First-principles data

According to PBE, ordered In2.5Al0.5NSb2 (Pm, monoclinic) has a unit cell volume of 326.1 Å³ and a number of atoms in the cell of 12.
At the MS2 level, RbAuCl4 (C2/c) shows a unit cell volume (24 atoms) of 727.0 Å³ and a volume per atom of 30.29 Å³.
According to MACE-MPA-0 (machine-learned potential), Rh2Ir5Pt (C222) has a unit cell volume (Z = 2) of 230.2 Å³.
At the r2SCAN level, K2Zn2MnS4 (C2/m) shows a unit cell volume of 399.2 Å³ and a number of formula units Z of 2.
At the rev-vdW-DF2 level, GeTiS2Te2 (P-3m1, trigonal) shows a unit cell volume of 136.9 Å³ and a number of atoms in the cell of 6.
According to PBE+rVV10L, HfMo2N3 (P-3m1) has a unit cell volume of 63.58 Å³ and a number of formula units Z of 1.
According to PET-OMAD-S (machine-learned potential), HfZrTi2Ge4Si4 (C2, monoclinic) has a unit cell volume of 378.2 Å³, a number of formula units Z of 2 and a volume per atom of 15.76 Å³.
According to r2SCAN+D3(BJ), simple cubic phosphorus (remark: doubtful) has a unit cell volume (1 atom) of 14.13 Å³ and a volume per atom of 14.13 Å³.
At the PBEsol level, ZnCdSn4O6 (Cm) shows a unit cell volume (24 atoms) of 417.7 Å³.
At the Stillinger-Weber (force field) level, CdS (Cmc21) shows a unit cell volume of 198.7 Å³ and a number of formula units Z of 4.
According to r2SCAN, Ag2AuZn4 (Cmmm, orthorhombic) has a unit cell volume (Z = 2) of 232.4 Å³.
According to r2SCAN+SOC, Sr2Lu2Cu2Se3S3 (Cm) has a unit cell volume of 537.8 Å³ and a number of atoms in the cell of 24.
According to r2SCAN+rVV10, TiRh2Li (P4/mmm, tetragonal) has a unit cell volume (Z = 1) of 53.24 Å³.
According to r2SCAN, CuIrNi2Al4 (Pmm2, orthorhombic) has a unit cell volume (Z = 1) of 100.0 Å³.
According to r2SCAN, In3GaSe4Te4 (P1) has a unit cell volume of 368.9 Å³ and a number of formula units Z of 1.
According to PBEsol+D3(BJ), cadmium selenide (CdSe) (P4_2/mnm, tetragonal) has a unit cell volume (8 atoms) of 228.2 Å³ and a volume per atom of 28.53 Å³.